Calculated properties

## Sn₄P₃ (tetratin triphosphide) [R-3m, no. 166]
r²SCAN results
phonon-limited electrical resistivity at 300 K in the lowest-resistivity direction: 18.89 uOhm cm
ratio of the resistivity along the least conductive direction to that along the most conductive: 2.00
phonon contribution to the resistivity at 77 K (Ziman formula, r2SCAN meta-GGA): 3.42 uOhm cm
temperature coefficient of the phonon-limited resistivity at 300 K in r2SCAN: 0.366 % per K
r2SCAN Drude scattering time τ at 300 K: 9.6 fs
plasma energy ħω_p (r2SCAN): 4.73 eV

## KMn2AsTe [I4mm]
r²SCAN results
highest magnetic moment on any atom: 4.05 μB
μ_0M_s: 0.00 T
energy by which FM order is favored over the best competing order: -380 meV per magnetic atom